Crystal & Symmetry & Case & Theory & Remark & Magnetic moment per atom [μB per atom] \\
\hline
YbPtSb & F-43m & - & r2SCAN & - & 0.00 \\
V6O13 & Fmmm & - & r2SCAN & - & 0.00 \\
Os$_2$ReZr$_6$ & I4/mcm & - & r2SCAN & - & 0.00 \\
MnGdB$_4$ & Pbam & - & r2SCAN & - & 0.85 \\
Pd$_2$AsSe & P2$_1$/c & - & r2SCAN+rVV10 & - & 0.00 \\
Ca & Im$\bar{3}$m & - & r2SCAN & - & 0.00 \\
MoGaGe2 & P42/mnm & - & r2SCAN & - & 0.00 \\
Au$_3$CuMn$_2$ & Cmmm & sheared by +3.6% between the [001] and [100] axes & mTASK & - & 0.00 \\
Ag$_4$TiSc$_5$In$_2$ & I4/mmm & - & HISS & - & 0.19 \\
Gd2PdPt3Sn2 & P3m1 & - & r2SCAN & - & 1.80 \\
NdNi2As2 & #139 & - & r2SCAN & 4f moments left out & 0.00 \\
NbLiKBr$_6$ & C2/c & - & r2SCAN+rVV10 & - & 0.11 \\
Cr$_2$MnK$_2$S$_6$ & C2/m & - & r2SCAN & - & 0.82 \\
CaTlK$_2$Cl$_6$ & P2$_1$/c & - & r2SCAN+rVV10 & - & 0.00 \\
TcAl$_{15}$Cu$_8$Ag$_8$S$_{32}$ & P$\bar{4}$ & - & r2SCAN & - & 0.00 \\
PuSrTl$_2$Cl$_8$ & P2/m & - & r2SCAN+rVV10 & - & 0.00 \\